Simulation summary

formula, space group, system, method, remark, result
La6GeP4, "Cmcm, No. 63", -, r²SCAN+rVV10, -, atomization energy per atom 5.50 eV per atom; D_calc 5.33 g/cm3
BaMnTeO6, P312, at 300 K, r²SCAN+U, -, a-axis lattice thermal conductivity 9.8 W/(m K); b-direction phonon thermal conductivity kph 9.8 W/(m K); lattice thermal conductivity along the c axis 4.7 W/(m K)
C13H13ClN4O6, "P-1, No. 2", -, r²SCAN+rVV10, -, ΔE_hull 518 meV per atom; atomization energy per atom 4.65 eV per atom; D_calc 1.65 g/cm3
CsNaAl2Te2S2, "C2/m, No. 12", -, r²SCAN+rVV10, -, enthalpy of formation -1.14 eV per atom
YCo2B2, "I4/mmm, No. 139", "neutral Co-site vacancy (VCo), Co-rich chemical potentials", DFT (r2SCAN), -, energy of formation with atoms fixed at their unrelaxed positions 3.39 eV; net magnetic moment change Δμ 0.0 Bohr magnetons
Ba4In3, "C2/c, No. 15", -, DFT (r2SCAN), -, volume 40.4 Å^3/atom
Mg2GeO4, Fd-3m, Li on Mg's site, r²SCAN with HSE06 band edges, further charges may be stable, photoluminescence linewidth at 300 K for recombination of a conduction-band electron with the defect in charge state 0 0.72 eV
CuCoFeF6, "P42nm, No. 102", -, r²SCAN+U shifted to the HSE06 gap, -, n∞ 2.01; high-frequency relative permittivity 4.02; refractive index n (λ = 589 nm) 1.00; birefringence in the long-wavelength limit 0.201; Δn(589 nm) 0.336; direct absorption onset at α = 1 μm⁻¹ 1.32 eV
TlF, "Pmmn, No. 59", "(010) facet, 8.9-Å-thick slab", hybrid DFT (HSE06), -, ⟨dNN⟩ 2.462 Å; z_max − z_min of the slab's atomic positions 6.434 Å; shortest nearest-neighbor distance 2.454 Å
BaAgScSe3, "P21/m, No. 11", substitutional Mn impurity at the Sc site (MnSc), r²SCAN+rVV10 with HSE06 band edges, -, unpaired-spin count for q = 0 4; unpaired-spin count for q = -1 5
MgSc2GeO6, "R3, No. 146", -, DFT (r2SCAN), -, volume 10.6 Å^3/atom
Ba2SnF8, C2/m, -, hybrid DFT (HSE06), -, high-frequency relative permittivity 2.08; n 1.44; birefringence δ 0.045; sub-gap reflectivity R 0.033; electronic polarizability 12.8 Å³ per formula unit